r²SCAN and r²SCAN+rVV10 gives GaPSSe₃ in P1, no. 1 (remark: signs depend on the cell's orientation) a lattice-mediated part of the Pockels coefficient r52 of -1.67 pm/V, a lattice-mediated part of the Pockels coefficient r41 of -1.41 pm/V, a lattice-mediated part of the Pockels coefficient r63 of -0.52 pm/V, a lattice-mediated part of the Pockels coefficient r51 of 0.56 pm/V, a lattice-mediated part of the Pockels coefficient r13 of 0.17 pm/V and a lattice-mediated part of the Pockels coefficient r23 of -0.13 pm/V. DFT-r2SCAN predicts that FeGe4P4 in P1 (remark: signs depend on the cell's orientation) has a lattice-mediated part of the Pockels coefficient r22 of 0.53 pm/V, a lattice-mediated part of the Pockels coefficient r11 of 0.35 pm/V, a lattice-mediated part of the Pockels coefficient r33 of 0.21 pm/V, a lattice-mediated part of the Pockels coefficient r12 of 0.39 pm/V, a lattice-mediated part of the Pockels coefficient r32 of 0.44 pm/V and a lattice-mediated part of the Pockels coefficient r61 of 0.21 pm/V. DFT-r2SCAN gives Ag₅AuF₄ in Cm, no. 8 (remark: signs depend on the cell's orientation) a lattice-mediated part of the Pockels coefficient r31 of -1.68 pm/V, a lattice-mediated part of the Pockels coefficient r11 of -0.63 pm/V, a lattice-mediated part of the Pockels coefficient r53 of -0.56 pm/V, a lattice-mediated part of the Pockels coefficient r21 of 0.89 pm/V, a lattice-mediated part of the Pockels coefficient r23 of -0.60 pm/V and a lattice-mediated part of the Pockels coefficient r33 of 1.43 pm/V. DFT-r2SCAN predicts that Ba₂FNbO₉P₂ in P2₁, no. 4 (remark: signs depend on the cell's orientation) has a lattice-mediated part of the Pockels coefficient r22 of -1.10 pm/V, a lattice-mediated part of the Pockels coefficient r12 of 0.65 pm/V, a lattice-mediated part of the Pockels coefficient r43 of -0.65 pm/V, a lattice-mediated part of the Pockels coefficient r32 of -0.17 pm/V, a lattice-mediated part of the Pockels coefficient r61 of 0.03 pm/V and a lattice-mediated part of the Pockels coefficient r63 of -0.16 pm/V. DFT-r2SCAN predicts that Ga₂Mg₂N₄Sr in Cm, no. 8 (remark: signs depend on the cell's orientation) has a lattice-mediated part of the Pockels coefficient r11 of -1.48 pm/V, a lattice-mediated part of the Pockels coefficient r31 of -1.16 pm/V, a lattice-mediated part of the Pockels coefficient r53 of -0.86 pm/V, a lattice-mediated part of the Pockels coefficient r62 of 1.03 pm/V, a lattice-mediated part of the Pockels coefficient r33 of 0.87 pm/V and a lattice-mediated part of the Pockels coefficient r21 of -0.09 pm/V. DFT-r2SCAN gives Al₃N₄Y in Cm, no. 8 (remark: signs depend on the cell's orientation) a lattice-mediated part of the Pockels coefficient r23 of -0.72 pm/V, a lattice-mediated part of the Pockels coefficient r42 of -0.10 pm/V, a lattice-mediated part of the Pockels coefficient r53 of -0.62 pm/V, a lattice-mediated part of the Pockels coefficient r33 of 1.03 pm/V, a lattice-mediated part of the Pockels coefficient r31 of -0.20 pm/V and a lattice-mediated part of the Pockels coefficient r11 of -0.42 pm/V. DFT-r2SCAN gives c-Hf₃N₄ (remark: signs depend on the cell's orientation) a lattice-mediated part of the Pockels coefficient r41 of 1.13 pm/V. DFT-r2SCAN gives AgGaSe₄Zn₂ in I-42m, no. 121 (remark: signs depend on the cell's orientation) a lattice-mediated part of the Pockels coefficient r41 of 0.53 pm/V and a lattice-mediated part of the Pockels coefficient r63 of 0.33 pm/V.